{"formula": "Na₃BaAs₂", "sg": "Immm, #71", "xc": "r²SCAN with spin–orbit coupling", "SOC-induced valence-band spin splitting [meV]": 0.00, "valence-band linear Rashba/Dresselhaus spin-splitting coefficient [eV Å]": 0.00, "energy separation of the spin-split conduction bands [meV]": 0.00, "spin-splitting strength α in the conduction band [eV Å]": 0.00}
{"formula": "HfMnFe4", "sg": "F-43m", "case": "(311) surface", "xc": "r²SCAN", "surface energy per unit area [J/m2]": 2.28}
{"formula": "NiAgCu₆", "sg": "Pm, #6", "xc": "r²SCAN", "D(E) averaged from about 0.4 eV below to about 0.4 eV above EF [states/eV per atom]": 0.418}
{"formula": "Ge₄AsTe₄", "sg": "Cm, #8", "xc": "HSE06 with spin-orbit coupling", "Eg (HSE06+SOC) [eV]": 0.44, "HSE06 spin splitting at the valence band maximum [meV]": 175, "HSE06 spin splitting at the conduction band minimum [meV]": 27, "coefficient of the k-linear term in the conduction-band-edge spin splitting calculated with HSE06 [eV Å]": 0.79, "relative weight of the Rashba component in the HSE06 conduction-band-edge spin texture [%]": 91, "proportion of conduction band edge spin polarization along one axis, HSE06 hybrid functional [%]": 69}
{"formula": "ScHfCu6", "sg": "Pmm2", "xc": "r²SCAN", "Sc 3d partial density of states at the Fermi level per eV per Sc atom": 0.66, "Hf 5d partial density of states at the Fermi level per eV per Hf atom": 1.01, "Cu 3d partial density of states at the Fermi level per eV per Cu atom": 0.087}
{"formula": "Sc₂Mg", "sg": "C2/m, #12", "xc": "r²SCAN", "shortest Sc–Sc bond length [Å]": 3.17, "shortest Mg–Mg bond length [Å]": 3.22}
{"formula": "Ti₃CuZn₂", "sg": "P4/mmm, #123", "xc": "r²SCAN", "σ_abs/V for a small spherical nanoparticle in water at λ = 400–700 nm [μm²/μm³]": 16, "σ_abs/V for a small spherical nanoparticle in water at λ = 700–1350 nm [μm²/μm³]": 6.9}
{"formula": "GdTeI", "sg": "Pmmn, #59", "xc": "r²SCAN+rVV10", "E_above_hull [meV/atom]": 6, "E_coh per atom [eV/atom]": 4.37, "ρ [g/cc]": 5.86, "ΔEf with SOC [eV/atom]": -1.606}
{"formula": "ordered Ba₀.₅Ca₀.₅SeO₄", "sg": "R3̄, #148", "xc": "r²SCAN", "Ca quadrupolar coupling constant CQ (absolute value) [MHz]": 0.827, "maximum calcium nuclear quadrupole resonance (NQR) frequency [MHz]": 0.177, "electric field gradient Vzz at Se [×10²¹ V/m²]": -0.88, "Se-site field-gradient asymmetry parameter": 0.00}
{"formula": "K2InNpBr8", "sg": "P2/m", "xc": "r²SCAN+rVV10", "atomic volume [Å³/atom]": 35.5}
{"formula": "SrSc(PO₄)₂", "sg": "C2/m, #12", "xc": "r²SCAN", "stiffness coefficient c11 [GPa]": 67.2, "stiffness coefficient c12 [GPa]": 47.3, "stiffness coefficient c13 [GPa]": 44.2, "stiffness coefficient c22 [GPa]": 171, "stiffness coefficient c23 [GPa]": 59.8, "stiffness coefficient c33 [GPa]": 101}
{"formula": "NiCu₂Ga₈", "sg": "C2/m, #12", "xc": "r²SCAN", "lightness (L*)": 90, "colour parameter a*": -1, "colour coordinate b*": 2, "CIELAB chroma C*": 2}
{"formula": "plutonium oxide chloride", "sg": "R3̄m, #166", "xc": "r²SCAN+rVV10", "me* (∥ ab) [m0]": 6.5}
{"formula": "CaMgMn₂O₄", "sg": "R3̄m, #166", "xc": "r²SCAN", "elastic shear modulus [GPa]": 72, "elastic modulus [GPa]": 186}
{"formula": "TaNi6Zn", "sg": "P-6m2", "xc": "r²SCAN", "unscreened Drude plasma energy [eV]": 2.63, "minimum principal-axis bare plasma energy ħω_p,min [eV]": 2.33, "energy of the lowest plasmon mode [eV]": 15.69, "−ε1/ε2 at 633 nm": 0.09, "fraction of incident sunlight absorbed by an opaque specimen [%]": 37, "daylight transmittance of a 10 nm film [%]": 16}
{"formula": "Sb₆O₈S", "sg": "R3̄, #148", "xc": "GGA-PBEsol", "stiffness matrix element C33 [GPa]": 53.17, "stiffness matrix element C44 [GPa]": 14.91, "maximum zone-centre vibrational frequency of the computational cell [cm^-1]": 666.4, "polycrystalline Poisson's ratio ν (Hill average)": 0.202, "polycrystalline longitudinal sound velocity [km s⁻¹]": 3.345, "transverse acoustic velocity vT in polycrystalline form [km s⁻¹]": 2.045}
{"formula": "AgCu₂PS₄", "sg": "Pmn2₁, #31", "case": "H in an interstitial position, defect formation energy minimized over growth conditions", "xc": "r²SCAN with HSE06 band edges", "formation energy ΔEf with the Fermi level at the center of the bandgap [eV]": 1.85}
{"formula": "Y₂Zr₂BiSb", "sg": "Cmmm, #65", "xc": "MVS", "D(E) averaged from about 0.4 eV below to about 0.4 eV above EF [states/eV per atom]": 0.879}
{"formula": "ordered W₀.₅Mo₀.₅STe", "sg": "Pm, #6", "case": "atomically thin sheet, 2 monolayers", "xc": "DFT-LDA", "energy of cleavage [J/m2]": 0.40}
{"formula": "CrFe₅Pd₄", "sg": "Cmmm, #65", "xc": "r²SCAN", "remark": "doubtful", "total magnetic moment per atom [Bohr magnetons per atom]": 1.24}
{"formula": "zeta-diniobium pentoxide", "case": "temperature: 300", "xc": "Boltzmann equation in the hybrid HSE06", "orientationally averaged κph at T = 300 K from the BTE with HSE06 force constants [W/(m K)]": 6.81, "lowest directional lattice thermal conductivity at 300 K from the Boltzmann transport equation with HSE06 [W/(m K)]": 5.53, "κL,max/κL,min at 300 K (HSE06, BTE)": 1.44, "HSE06 mean relative line width of the phonon modes at 300 K from the Peierls-Boltzmann equation [%]": 2.20, "HSE06 BTE fraction of phonon thermal conductivity arising from intermode tunneling at 300 K [%]": 8.00, "expt.": "Nb2O5 (amorphous): thermal conductivity 1.1 W/(m K) (film, 298 K, after heating to 500 C, picosecond thermoreflectance)"}
{"formula": "Mg₂HgTe₃", "sg": "Cc, #9", "case": "conduction electrons", "xc": "HSE06 with spin–orbit coupling", "S at carrier concentration 1e+18 cm⁻³ and T = 300 K [μV/K]": -260, "S at carrier concentration 1e+19 cm⁻³ and T = 300 K [μV/K]": -99, "S at carrier concentration 1e+20 cm⁻³ and T = 300 K [μV/K]": -28}
{"formula": "BaCu₂Se₂", "sg": "Fddd, #70", "xc": "r²SCAN", "effective mass of electrons [m0]": 0.20}
{"formula": "BaCuB₂O₅", "sg": "C2, #5", "xc": "r²SCAN+U", "remark": "not an altermagnet", "degree of spin polarisation of a current flowing in the best direction [%]": 0.00, "maximal altermagnetic spin-splitting energy [eV]": 0.00, "average AM spin splitting [eV]": 0.000}